DFT-r2SCAN predicts that Ge7 Rh3 in No. 229 has a unit cell volume of 653.6 Å³ and a number of formula units Z of 4.
MACE-MPA-0+D3(BJ) (machine-learned potential) predicts that hexagonal diamond (C) has a volume of the conventional unit cell (4 atoms) of 22.84 Å³ and a volume per atom of 5.710 Å³.
CHGNet 0.3.0+D3(BJ) (machine-learned potential) predicts that α-Bi₂O₃ (remark: doubtful: it relaxed to a cell whose proportions differ from the given one's by over 8%) has a volume of the conventional unit cell (20 atoms) of 322.7 Å³.
DFT-r2SCAN predicts that Ga1 O2 Sc1 in No. 147 has a cell volume V of 928.8 Å³ and a number of formula units Z of 18.
DFT-r2SCAN gives Al3 B1 Ga1 In1 P6 in No. 8 a conventional cell volume of 473.2 Å³ and a number of formula units Z of 2.
r2SCAN+rVV10 predicts that Br4 Cs2 Mn1 in No. 139 (remark: not the ground state) has a cell volume (14 atoms) of 504.3 Å³.
DFT-PBE gives Lu1 O3 Y1 in No. 156 a cell volume (5 atoms) of 66.12 Å³.
DFT-r2SCAN gives Ca1 O16 Pb3 W4 in No. 81 a cell volume (24 atoms) of 349.2 Å³.
DFT (LDA) predicts that As2 Au3 H3 La3 Sb1 in No. 146 has a cell volume V (hexagonal axes) of 661.8 Å³ and a number of atoms in the cell of 36.
DFT-r2SCAN gives C4 Mo3 Ta1 in No. 194 a volume of the conventional unit cell (16 atoms) of 168.6 Å³ and a volume per atom of 10.54 Å³.
DFT-PBEsol predicts that Ga1 N3 Sc2 in No. 15 has a conventional cell volume of 255.4 Å³ and a number of formula units Z of 4.
DFT-r2SCAN gives O9 Pb3 Ti2 Zr1 in No. 8 a cell volume (Z = 2) of 401.4 Å³ and a volume per atom of 13.38 Å³.
DFT-PBE predicts that Bi3 Cl1 O4 P1 Sb1 in No. 8 has a unit cell volume (20 atoms) of 383.4 Å³ and a volume per atom of 19.17 Å³.
SevenNet-0 (machine-learned potential) gives Cr1 Mn1 P2 in No. 31 a unit-cell volume of 96.07 Å³ and a number of formula units Z of 2.
r2SCAN+rVV10 predicts that As1 Hg1 Na1 Pb1 in No. 216 has a unit cell volume (16 atoms) of 398.1 Å³ and a volume per atom of 24.88 Å³.
DFT-r2SCAN predicts that KMgAuSe2 in P2/c has a volume of the unit cell (Z = 2) of 277.4 Å³ and a volume per atom of 27.74 Å³.
r2SCAN+rVV10 predicts that C₉H₅CrFO₃ in No. 14 has a volume of the unit cell (76 atoms) of 832.2 Å³.
DFT-r2SCAN predicts that Ag2 Ge1 Mg1 Te4 in No. 121 has a volume of the conventional unit cell (16 atoms) of 512.0 Å³.
PET-OMAD-S (machine-learned potential) predicts that Cd4SSe3 in P-4m2 has a unit-cell volume of 218.0 Å³ and a number of atoms in the cell of 8.
DFT-PBE predicts that Bi1 K2 Nb1 O6 in No. 225 has a volume of the unit cell of 560.4 Å³ and a number of atoms in the cell of 40.
DFT-r2SCAN predicts that Au1 In1 Ni2 in No. 119 has a unit cell volume of 115.7 Å³ and a number of formula units Z of 2.
r2SCAN0 gives Be2(BO3)(OH) in Pbca a unit cell volume (64 atoms) of 515.8 Å³.
DFT-r2SCAN gives Al3 B2 In1 Sb6 in No. 156 a unit cell volume of 317.2 Å³, a number of atoms in the cell of 12 and a volume per atom of 26.44 Å³.
r2SCAN+rVV10 gives Br1 I1 Pd1 in No. 14 a conventional cell volume of 345.8 Å³ and a number of atoms in the cell of 12.